In32P31N (space group No. 215), compare: mixture / PBEsol against the same mixture relaxed again / energy in PBEsol above the mixture of its competing phases: 21 meV per atom
X2-scandium oxyorthosilicate (space group No. 15), compare: mixture / PBEsol against the same mixture relaxed again / energy in PBEsol above the mixture of its competing phases: 17 meV per atom